Within GFN1-xTB (tight binding), ordered Ga0.4Al0.6As (I-4m2) is found to have a unit cell volume (20 atoms) of 451.8 Å³. Within r2SCAN, Sr3Rh4Pb13 (Pm-3n) is found to have a cell volume (40 atoms) of 1059 Å³ and a volume per atom of 26.47 Å³. AtI7Zn4 (Cm) was studied in rVV10, where its volume of the conventional unit cell (Z = 2) equals 793.4 Å³ and its volume per atom equals 33.06 Å³. Within r2SCAN, WFeIr2 (Cmcm) is found to have a unit cell volume (Z = 4) of 221.6 Å³ and a volume per atom of 13.85 Å³.